First-principles data

C₈H₆Br₄ (space group P-1); r2SCAN+rVV10; energy above hull: 167 meV/atom; cohesive energy: 4.52 eV/atom; density: 2.74 g/cm³
BiInNi₂Ti₂ (space group I-42d); DFT (r2SCAN); energy above hull: 0.0 meV/atom; cohesive energy: 4.27 eV/atom; density: 8.35 g/cm³; formation energy with spin-orbit coupling: -0.352 eV/atom
C₂₈H₃₂B₂N₈O₂S₄U (space group P-1); r2SCAN+rVV10; energy above hull: 216 meV/atom; cohesive energy: 4.95 eV/atom; density: 1.87 g/cm³; formation energy with spin-orbit coupling: -0.202 eV/atom
InNpS₆Sr₂ (space group P2₁/c); r2SCAN+rVV10; energy above hull: 77 meV/atom; cohesive energy: 4.68 eV/atom; density: 4.89 g/cm³; formation energy with spin-orbit coupling: -1.699 eV/atom